First-principles data

Calculations on Rb2AlF6 (space group P-3m1) with WC yield a lowest optical-branch frequency at the BZ center (negative for an imaginary mode) of 43.22 cm^-1. Calculations on PbPtWO6 (space group P312) with DFT-HSE06 yield a lowest optical-branch frequency at the BZ center (negative for an imaginary mode) of 33.39 cm^-1. With DFT-HSE06, we obtain for In5Al2As4P3 (space group R3m) (applied [1-100]–[0001] shear of +4.5%) a lowest optical-branch frequency at the BZ center (negative for an imaginary mode) of 29.09 cm^-1. With DFT-HSE06, we obtain for Sc3Mo (space group Immm) a lowest optical-branch frequency at the BZ center (negative for an imaginary mode) of 41.46 cm^-1. Calculations on In7Sn2 (space group P-31m) (biaxially strained by +1.6% in the (11-20) plane) with DFT-PBEsol yield a lowest optical-branch frequency at the BZ center (negative for an imaginary mode) of 28.74 cm^-1. Calculations on Ti4SiC2S (space group P-6m2) with DFT-PBEsol yield a lowest optical-branch frequency at the BZ center (negative for an imaginary mode) of 139.1 cm^-1. Calculations on SnGe5Si2 (space group Amm2) with DFT-PBEsol yield a lowest optical-branch frequency at the BZ center (negative for an imaginary mode) of 44.14 cm^-1. With DFT-PBEsol, we obtain for MgCN2 (space group R-3m) (biaxially strained by -1% in the (11-20) plane) a lowest optical-branch frequency at the BZ center (negative for an imaginary mode) of 258.8 cm^-1. Calculations on CdSc3O (space group Pm-3m) with DFT-r2SCAN yield a lowest optical-branch frequency at the BZ center (negative for an imaginary mode) of 143.5 cm^-1. With r2SCAN+D3(BJ)-ATM, we obtain for Sr2ZrTiO6 (space group C2/m) (+0.8% biaxial strain in the (001) plane) a lowest optical-branch frequency at the BZ center (negative for an imaginary mode) of 47.86 cm^-1, a mean high-frequency relative permittivity of 4.839 and a long-wavelength refractive index n∞ averaged over polarisation directions of 2.200. Calculations on Cs2SnTeO6 (space group R3) with DFT-r2SCAN yield a lowest optical-branch frequency at the BZ center (negative for an imaginary mode) of 79.92 cm^-1, a mean high-frequency relative permittivity of 3.032, a long-wavelength refractive index n∞ averaged over polarisation directions of 1.741 and an optical birefringence (extraordinary minus ordinary) of -0.106. Calculations on Nb3ReS8 (space group R3m) with rVV10 yield a lowest optical-branch frequency at the BZ center (negative for an imaginary mode) of 122.8 cm^-1. With PET-MAD-S 1.6 (machine-learned potential), we obtain for Ag5BiF8 (space group C2/m) a lowest optical-branch frequency at the BZ center (negative for an imaginary mode) of -48.83 cm^-1. Calculations on Pd3CuIn2 (space group P3m1) with SevenNet-0 (machine-learned potential) yield a lowest optical-branch frequency at the BZ center (negative for an imaginary mode) of 43.57 cm^-1. With DFT-PBEsol, we obtain for RbBrF (space group I4/mmm) a lowest optical-branch frequency at the BZ center (negative for an imaginary mode) of 43.10 cm^-1, a mean high-frequency relative permittivity of 2.864, a long-wavelength refractive index n∞ averaged over polarisation directions of 1.692 and an optical birefringence (extraordinary minus ordinary) of 0.436. Calculations on LuMoO4Br (space group P-1) (+1.6% uniaxial deformation along [001]) with DFT-PBEsol yield a lowest optical-branch frequency at the BZ center (negative for an imaginary mode) of 49.57 cm^-1. With DFT-r2SCAN, we obtain for La2NiZn (space group Amm2) (-1.5% biaxial strain in the (001) plane) a lowest optical-branch frequency at the BZ center (negative for an imaginary mode) of 54.21 cm^-1. Calculations on chalcopyrite MgGeP2 (biaxially strained by -1% in the (100) plane) with HISS+SOC yield a lowest optical-branch frequency at the BZ center (negative for an imaginary mode) of 121.2 cm^-1. With DFT-r2SCAN, we obtain for D022-Mn3Ga (space group I4/mmm) (-2% uniaxial strain along [001]) a lowest optical-branch frequency at the BZ center (negative for an imaginary mode) of 185.8 cm^-1. Calculations on Ba3S2Se (space group P-3m1) with PET-MAD-S 1.6 (machine-learned potential) yield a lowest optical-branch frequency at the BZ center (negative for an imaginary mode) of 62.65 cm^-1, a lattice thermal conductivity at room temperature, averaged over x, y and z of 4.347 W/(m K), a κL perpendicular to c at room temperature of 4.315 W/(m K), a κL along the c axis at room temperature of 4.412 W/(m K) and a Tr(κL)/3 at room temperature with zero isotopic mass variance of 4.383 W/(m K). Calculations on MgGa4P4S (space group R3m) (using the CdGa4P4S cell parameters) with DFT-r2SCAN yield a lowest optical-branch frequency at the BZ center (negative for an imaginary mode) of 50.13 cm^-1, a mean high-frequency relative permittivity of 8.157 and a long-wavelength refractive index n∞ averaged over polarisation directions of 2.856. With DFT-PBEsol, we obtain for Ba4SbICl4 (space group Cm) a lowest optical-branch frequency at the BZ center (negative for an imaginary mode) of 38.36 cm^-1, a mean high-frequency relative permittivity of 4.368 and a long-wavelength refractive index n∞ averaged over polarisation directions of 2.090. With DFT-HSE06, we obtain for AuCrO2 (space group P6_3/mmc) (remark: not the ground state) a lowest optical-branch frequency at the BZ center (negative for an imaginary mode) of 58.72 cm^-1. With DFT-PBEsol, we obtain for Ca2Pd4SiGeAs2 (space group Amm2) a lowest optical-branch frequency at the BZ center (negative for an imaginary mode) of 73.50 cm^-1. Calculations on CaPdAg4 (space group F-43m) with SevenNet-l3i5 (machine-learned potential) yield a lowest optical-branch frequency at the BZ center (negative for an imaginary mode) of 10.69 cm^-1. Calculations on Na6Al2As3P (space group Cm) with DFT-PBEsol yield a lowest optical-branch frequency at the BZ center (negative for an imaginary mode) of 57.67 cm^-1. With PET-OMat-S (machine-learned potential), we obtain for Ag2AsS3 (space group Imm2) a lowest optical-branch frequency at the BZ center (negative for an imaginary mode) of 40.66 cm^-1. With DFT-HSE06, we obtain for FePt5 (space group Cmmm) a lowest optical-branch frequency at the BZ center (negative for an imaginary mode) of 96.89 cm^-1. Calculations on La3O4Br (space group P4/mmm) with DFT-PBEsol yield a lowest optical-branch frequency at the BZ center (negative for an imaginary mode) of 28.55 cm^-1, a mean high-frequency relative permittivity of 4.528, a long-wavelength refractive index n∞ averaged over polarisation directions of 2.128 and an optical birefringence (extraordinary minus ordinary) of -0.167. With PET-OMAD-S (machine-learned potential), we obtain for SrCaAuAg (space group Amm2) a lowest optical-branch frequency at the BZ center (negative for an imaginary mode) of 72.46 cm^-1. Calculations on BaFe2C2 (space group I4/mmm) (biaxially strained by +3% in the (001) plane) with MACE-MPA-0 (machine-learned potential) yield a lowest optical-branch frequency at the BZ center (negative for an imaginary mode) of 51.23 cm^-1. Calculations on Hf2AgNi (space group Amm2) with SevenNet-0 (machine-learned potential) yield a lowest optical-branch frequency at the BZ center (negative for an imaginary mode) of 76.18 cm^-1.